Compound  Space group  Method  Remark  Result
tetragonal Zr3TiO8  #115  MACE-MPA-0 (machine-learned potential)  -  cell volume V 137.0 Å³; number of formula units Z 1; volume per atom 11.42 Å³
Li4Ba2Cd4SiGe3  Cm  GGA-PBEsol  -  volume of the conventional unit cell 613.0 Å³; number of atoms in the cell 28
monoclinic Pd2Ni2GeSi3  #6  SevenNet-0 (machine-learned potential)  doubtful: it relaxed to a cell whose proportions differ from the given one's by over 8%  unit cell volume (8 atoms) 111.5 Å³
rhombohedral LaCuPCl  #160  GGA-PBE  -  conventional cell volume (hexagonal axes, Z = 3) 387.0 Å³